DFT results

r²SCAN gives orthorhombic Zn2MgO3 in Fmmm a unit cell volume (24 atoms) of 230.8 Å³.
r2SCAN+U predicts that manganochromite (Cr2MnO4) has a volume of the unit cell of 603.7 Å³ and a number of atoms in the cell of 56.
GGA-PBEsol predicts that orthorhombic TiO2 in Pnma has a conventional cell volume of 199.1 Å³, a number of formula units Z of 4 and a volume per atom of 16.59 Å³.
r2SCAN+U predicts that CuFeRh2O5 in Cmcm has a conventional cell volume (36 atoms) of 369.7 Å³.
HSE06 predicts that chalcopyrite InAgTe2 has a volume of the unit cell of 547.2 Å³, a number of atoms in the cell of 16 and a volume per atom of 34.20 Å³.
r²SCAN predicts that monoclinic Ti2La2O7 in C2/m has a unit cell volume (Z = 2) of 363.1 Å³.
PET-MAD-S 1.6 (machine-learned potential) gives monoclinic SnPbK2GeS4 in Cm a unit cell volume of 488.9 Å³ and a number of atoms in the cell of 18.
PET-OMat-S (machine-learned potential) gives cubic CoTi in Pm-3m a volume of the conventional unit cell of 26.54 Å³, a number of formula units Z of 1 and a volume per atom of 13.27 Å³.
LDA gives monoclinic MgGeO2 in Cm a unit cell volume of 183.8 Å³, a number of atoms in the cell of 16 and a volume per atom of 11.49 Å³.
r²SCAN predicts that tetragonal InZr5Sb2 in I4/mcm has a unit cell volume of 714.2 Å³, a number of formula units Z of 4 and a volume per atom of 22.32 Å³.
HSE06+D3 predicts that monoclinic C10H2I2O2S2 in C2/c has a unit cell volume of 2519 Å³, a number of atoms in the cell of 144 and a volume per atom of 17.50 Å³.
GGA-PBEsol gives orthorhombic Ni7PtCoFe3 in Pmmm a volume of the unit cell (Z = 1) of 132.8 Å³.
rev-vdW-DF2 predicts that tetragonal TiGe3 in I4/mmm has a volume of the conventional unit cell of 138.4 Å³ and a number of formula units Z of 2.
optB88-vdW gives Ag a unit cell volume of 72.92 Å³ and a number of atoms in the cell of 4.
r2SCAN+rVV10 gives monoclinic GaAlIn2Se4 in C2 a unit cell volume of 416.5 Å³ and a number of formula units Z of 2.
r2SCAN+rVV10 predicts that rhombohedral CsSbB6O12 in R3 has a cell volume V (hexagonal axes, 60 atoms) of 811.2 Å³ and a volume per atom of 13.52 Å³.
GGA-PBEsol predicts that cubic AlW in Fd-3m has a volume of the unit cell (16 atoms) of 239.3 Å³.
r2SCAN+D3 gives CePt2 in Fd-3m a conventional cell volume (Z = 8) of 459.8 Å³ and a volume per atom of 19.16 Å³.
r²SCAN gives monoclinic Ti2CoSe4 in C2/m a unit-cell volume of 265.6 Å³ and a number of atoms in the cell of 14.
GGA-PBE gives trigonal AlGaIn2N4 in P3m1 a unit cell volume (8 atoms) of 108.7 Å³ and a volume per atom of 13.58 Å³.
HSE06 predicts that Sc2GaSiSe4 in P-3m1 has a volume of the unit cell (16 atoms) of 413.1 Å³ and a volume per atom of 25.82 Å³.
GGA-PBE gives AgTl in P4/mmm a unit cell volume (Z = 1) of 47.62 Å³.
r²SCAN gives hexagonal Al5V in P6322 a cell volume V (Z = 2) of 181.2 Å³ and a volume per atom of 15.10 Å³.
r2SCAN+D3(BJ) predicts that tetragonal NbTa2Si2 in P4/mbm has a unit-cell volume of 155.0 Å³, a number of formula units Z of 2 and a volume per atom of 15.50 Å³.
GGA-PBEsol gives rhombohedral TaLiSe3 in R3c a unit cell volume (hexagonal axes) of 639.7 Å³ and a number of formula units Z of 6.
GGA-PBEsol predicts that HfTiO4 in P-3m1 has a unit-cell volume (24 atoms) of 650.9 Å³ and a volume per atom of 27.12 Å³.
r²SCAN gives orthorhombic K3YB2O6 in Pnnm a volume of the unit cell of 352.3 Å³, a number of atoms in the cell of 24 and a volume per atom of 14.68 Å³.
r²SCAN predicts that Ti6VBi2 in P-62m has a unit cell volume of 170.0 Å³ and a number of atoms in the cell of 9.
HSE06 predicts that cubic AgCdYCa in F-43m has a unit cell volume of 416.4 Å³ and a number of formula units Z of 4.
GGA-PBEsol predicts that orthorhombic Ag3GeTe4 in Pmn21 has a volume of the conventional unit cell (16 atoms) of 478.9 Å³.
r²SCAN gives monoclinic SrHF3 in P21/c a volume of the unit cell (20 atoms) of 271.4 Å³.
GGA-PBEsol gives triclinic IrBaO5 in P-1 a unit cell volume of 188.8 Å³, a number of formula units Z of 2 and a volume per atom of 13.48 Å³.